Task: estimate the r2SCAN result for the Nb-Mn-Ga compound Nb₃Mn₈Ga [R3m, No. 160].
Answer: shear modulus 78.2 GPa, Young's modulus 181 GPa, Poisson ratio 0.16, density 7.64 g/cm³, hydrostatic bulk modulus 87.1 GPa and universal anisotropy index 0.07

Task: estimate the r2SCAN result for Eu1 O6 Pd1 Te1 [P312, No. 149].
Answer: permittivity at 633 nm (ε1) 5.2 and permittivity at 633 nm (ε2) 0.18

Q: What does r2SCAN give for Sr₂PdCmO₆ [P2₁/c, No. 14]?
A: The mean Bader charge (Sr) is 1.63 e, the mean Bader charge (Pd) is 1.49 e, the mean Bader charge (Cm) is 2.22 e and the mean Bader charge (O) is -1.16 e.

Task: estimate the r2SCAN+rVV10 result for La6Sb3P2Te [C2/m].
Answer: elastic constant (C46) -9.9 GPa

Task: estimate the rVV10 result for dialuminum tritelluride [R3̄m, No. 166].
Answer: lowest optical phonon at the zone centre (negative if imaginary) -74.15 cm⁻¹

Q: What does PBEsol give for a Pb_Si center (site 2 of 2) in CaZrMn₄Si₄ (calcium zirconium manganese silicide) [P4/mmm, No. 123] (1 in 16)?
A: The density of states within about 0.4 eV of the Fermi level is 0.609 states/eV per atom, the net spin moment of the cell is 29.88 μB and the largest spin moment on one atom is 1.964 μB.

Q: What does r2SCAN+rVV10 give for the (110) surface of AgCu2AsSe4 [I-42m]?
A: The surface energy is 0.4 J/m².

Task: estimate the r2SCAN result for Na3Sr(CO3)(PO4) [P21].
Answer: refractive indices for light polarised (along b) 1.533, refractive indices for light polarised (at θ = 7° from z and φ = 0° from x) 1.562 and refractive indices for light polarised (at θ = 83° from z and φ = 180° from x) 1.570
As measured, it has a refractive index of 1.52 (crawfordite, at 589 nm, least principal value).

Q: What does r2SCAN give for Al6N5P [P31m] (+2.4% biaxial strain in the (0001) plane, other dimensions held)?
A: The mean distance to the nearest neighbour is 1.955 Å, the shortest distance from Al to its first shell of neighbours is 1.903 Å and the longest distance from Al to its first shell of neighbours is 2.037 Å.

Task: estimate the PBEsol result for a (110) slab of Co-Fe compound CoFe (about 8 Å thick, with Mn for the outermost Fe) (remark: doubtful).
Answer: density of states within about 0.2 eV of the Fermi level 0.790 states/eV per atom

Q: What does PBEsol give for the Mg-Pr-Lu compound Mg₅PrLu₂ [I4/mmm, No. 139]?
A: The density is 5.085 g/cm³, the mean distance to the nearest neighbour is 3.150 Å, the lattice constant a is 5.220 Å, the lattice constant c is 14.68 Å and the mean distance from the Lu site to its 14 nearest neighbours is 3.405 Å.

Task: estimate the r2SCAN result for the Zr-Rh-Zn compound Zr₃Rh₄Zn [R3̄m, No. 166] (remark: elastically unstable).
Answer: density 9.34 g/cm³